| crystal | symmetry | method | remark | result |
|---|---|---|---|---|
| LuNbO3 | Amm2 | r²SCAN+rVV10 | - | cell volume V (Z = 8) 486.4 Å³ |
| NbBr5 | P-1 | vdW-DF2 | - | unit cell volume 409.1 Å³; number of atoms in the cell 12 |
| Na2YBiTeSe3 | Pm | DFT-r2SCAN | - | volume of the conventional unit cell 222.9 Å³; number of formula units Z 1 |
| LiNiBr4 | I-4 | DFT-HSE06 | - | cell volume V 398.6 Å³; number of atoms in the cell 12 |
| Co2Si3 | P-4c2 | DFT (LDA) | - | cell volume 231.6 Å³; number of formula units Z 4 |
| B1 LiCl | - | DFT-PBEsol | - | unit cell volume 129.8 Å³; number of atoms in the cell 8 |
| CuPt-ordered InGaSb2 | - | PET-OMat-S (machine-learned potential) | - | unit cell volume (hexagonal axes) 399.8 Å³; number of formula units Z 3; volume per atom 33.32 Å³ |
| AgGaS2 | P-4m2 | PET-OMat-S (machine-learned potential) | - | volume of the conventional unit cell (Z = 1) 88.16 Å³ |
| Ni2Ir2S5 | Pbcn | r²SCAN+rVV10 | - | unit cell volume 532.1 Å³; number of formula units Z 4 |
| NaLiThN2 | P-3m1 | HSE06+D3 | - | volume of the conventional unit cell 136.2 Å³; number of atoms in the cell 10 |
| VW3 | Fm-3m | DFT (LDA) | - | conventional cell volume (16 atoms) 236.3 Å³; volume per atom 14.77 Å³ |
| Na2OsVO6 | C2/m | DFT-HSE06 | - | unit cell volume (20 atoms) 209.4 Å³ |
| GdCu6O8Cl | Fm-3m | r²SCAN+U | - | conventional cell volume 788.5 Å³; number of formula units Z 4 |
| Ga3AlP3Sb | Pmm2 | PET-OMat-S (machine-learned potential) | - | volume of the unit cell 183.5 Å³; number of atoms in the cell 8 |
| VTaSe4 | Cmmm | CHGNet 0.3.0 (machine-learned potential) | - | unit-cell volume 274.9 Å³; number of atoms in the cell 12 |
| rock salt LuSe | Fm-3m | DFT-r2SCAN | - | cell volume V (Z = 4) 176.2 Å³ |
| CuPt2ScO6 | Cm | DFT-r2SCAN | - | unit cell volume 446.4 Å³; number of atoms in the cell 40 |
| ordered Sn0.5Si0.5O2 | I41md | MACE-MPA-0+D3(BJ) (machine-learned potential) | - | unit cell volume 243.2 Å³; number of atoms in the cell 24; volume per atom 10.13 Å³ |
| Mn3Fe8Si5 | Pm-3m | DFT-r2SCAN | - | cell volume 169.9 Å³; number of atoms in the cell 16 |
| Sc3CoCu | Fmmm | DFT-r2SCAN | - | volume of the unit cell (Z = 8) 716.4 Å³ |
| Li3PaPu3S8 | R-3m | DFT-r2SCAN | - | conventional cell volume (hexagonal axes, 45 atoms) 1042 Å³ |
| InN | F-43m | DFT-PBE | - | cell volume V 132.2 Å³; number of atoms in the cell 8 |
| RbKSn2Sb2 | P4mm | r²SCAN+D3(BJ) | - | unit-cell volume 228.1 Å³; number of formula units Z 1; volume per atom 38.02 Å³ |
| MgVO2 | P21/c | DFT-r2SCAN | - | unit cell volume (Z = 4) 151.5 Å³ |
| AlIrO3 | C2/m | DFT-r2SCAN | - | unit-cell volume 216.4 Å³; number of atoms in the cell 20 |
| CsSrCl3 | Cmcm | PBEsol+D3(BJ) | doubtful: it relaxed to a cell whose proportions differ from the given one's by over 8% | unit cell volume (20 atoms) 601.8 Å³ |
| LaPt2Au2 | Immm | vdW-DF | - | cell volume V (Z = 2) 219.5 Å³; volume per atom 21.95 Å³ |
| Mg5ZnO6 | C2/m | PET-OMAD-S (machine-learned potential) | - | unit cell volume 226.5 Å³; number of formula units Z 2; volume per atom 9.438 Å³ |
| In4NAs3 | R3m | DFT-HSE06 | - | unit cell volume (hexagonal axes, 24 atoms) 599.9 Å³ |
| Zn8Ga15BO32 | R-3m | r²SCANh | - | conventional cell volume (hexagonal axes, Z = 3) 1683 Å³ |
| ZnN6 | P21/c | PET-OMAD-S+D3(BJ) (machine-learned potential) | - | unit cell volume 373.3 Å³; number of atoms in the cell 28 |
| NaBiTc2O6 | Pmn21 | r²SCAN+rVV10 | - | conventional cell volume 233.2 Å³; number of formula units Z 2 |